DFT results

We ran DFT (LDA) on CuAg3Co2 (P2/m) and found that its unit-cell volume (6 atoms) is 80.82 Å³.

When Cs2IrClBr5 (I4mm) is calculated with OFR2, the unit-cell volume (18 atoms) is 571.2 Å³ and the volume per atom is 31.73 Å³.

We ran PET-OMAD-S (machine-learned potential) on Sn3Cu2Au (C2/m) and found that its unit-cell volume (24 atoms) is 471.6 Å³ and its volume per atom is 19.65 Å³.

We ran DFT-r2SCAN on CuV7 (Im-3m) and found that its unit-cell volume (Z = 2) is 207.6 Å³.

When Al4Au3Co (P-3m1) is calculated with PET-OMat-S (machine-learned potential), the unit-cell volume is 140.6 Å³ and the number of formula units Z is 1.

When B2SbAs (P-4m2) is calculated with DFT-PBE, the unit-cell volume (Z = 1) is 64.55 Å³.

We ran DFT-r2SCAN on PtPdP (Pnma) and found that its unit-cell volume (Z = 4) is 181.0 Å³.

When AlIn2N3 (I-4m2) is calculated with PET-OMat-S (machine-learned potential), the unit-cell volume is 168.6 Å³ and the number of atoms in the cell is 12.

We ran DFT-r2SCAN on SnAgMg (F-43m) and found that its unit-cell volume is 272.1 Å³ and its number of atoms in the cell is 12.

When Ga2PdLi (Fm-3m) is calculated with DFT (LDA), the unit-cell volume is 218.2 Å³ and the number of formula units Z is 4.

When CoP2 (P21/c) is calculated with rVV10, the unit-cell volume is 162.7 Å³, the number of atoms in the cell is 12 and the volume per atom is 13.56 Å³.

We ran DFT-r2SCAN on Li9MgB9 (P-6m2) and found that its unit-cell volume (19 atoms) is 197.0 Å³.